Computed values

crystal & space group & method & volume of the conventional unit cell [Å³] & number of formula units Z & volume per atom [Å³] \\
\hline
K2CrH5 & P4/mmm & PBEsol & 124.4 & 1 & 15.55 \\